Compound  Symmetry  Theory  Calculated bandgap energy [eV]
CoAuZn₃  P3m1  DFT (LDA)  0.00
SbBO₃  P2₁/c  hybrid DFT (HSE06)  4.72